Q: What does DFT-r2SCAN give for Sc2Co3Pt (P6_3/mmc)?
A: The PDOS(EF) of scandium 3d orbitals per eV per atom of Sc is 0.39, the PDOS(EF) of cobalt 3d orbitals per eV per atom of Co is 0.46 and the PDOS(EF) of platinum 5d orbitals per eV per atom of Pt is 0.21.

Task: estimate the HSE06 with spin–orbit coupling result for electrons in BaMg5Sb4 (P-3m1).
Answer: Seebeck coefficient α for a doping density of 1e+18/cm³ at 600 K -562 uV/K, Seebeck coefficient α for a doping density of 1e+19/cm³ at 600 K -369 uV/K, Seebeck coefficient α for a doping density of 1e+20/cm³ at 600 K -181 uV/K and Seebeck coefficient α for a doping density of 1e+21/cm³ at 600 K -49 uV/K